DFT results

[DFT-r2SCAN] PbNbTa in P4/nmm: volume of the conventional unit cell = 127.6 Å³, number of atoms in the cell = 6, volume per atom = 21.27 Å³